Simulation summary

r2SCAN run on cubic MnAl₃ (Pm3̄m) finished: noncollinear stabilization energy relative to the most stable collinear configuration = 22.5 meV per magnetic atom, non-collinear energy gain ΔE at fixed cell and atomic positions = 22.4 meV per magnetic atom, energy lowering from the most stable planar or collinear to a non-coplanar spin structure = 0.0 meV per magnetic atom, E(trial's own order) − E(lowest order found, collinear or not) = 22.5 meV per magnetic atom, angle between the nearest non-collinear spins = 101 degrees, net magnetisation per magnetic atom with non-collinear spins allowed = 2.08 μ_B